Calculated properties

| Formula | Symmetry | Method | Remark | Result |
|---|---|---|---|---|
| GdIn13Se21 | P3 | r2SCAN+rVV10 | - | volume of the unit cell 969.2 Å³; number of atoms in the cell 35; volume per atom 27.69 Å³ |
| monoclinic Mo1 O6 Sn3 | P2₁/c | r2SCAN+rVV10 | - | volume of the conventional unit cell 582.4 Å³; number of formula units Z 4 |
| orthorhombic Mo1 Pd2 | Cmcm | optB88-vdW | - | volume of the unit cell (Z = 4) 181.6 Å³ |
| AlB4N4P | R3m | GFN1-xTB (tight binding) | - | volume of the unit cell (hexagonal axes, 30 atoms) 246.2 Å³ |
| hexagonal Fe1 Ir3 | P6₃/mmc | GGA-PBEsol | not the ground state | conventional cell volume (8 atoms) 107.1 Å³ |
| W5S6Se4 | Cm | PET-OMat-S+D3(BJ) (machine-learned potential) | - | volume of the conventional unit cell 556.5 Å³; number of formula units Z 2; volume per atom 18.55 Å³ |
| Co3NiB4 | Pm | r²SCAN | - | cell volume V 61.21 Å³; number of atoms in the cell 8 |
| monoclinic O5 Sr2 Te1 | C2/c | SevenNet-0 (machine-learned potential) | - | unit cell volume (Z = 4) 473.3 Å³; volume per atom 14.79 Å³ |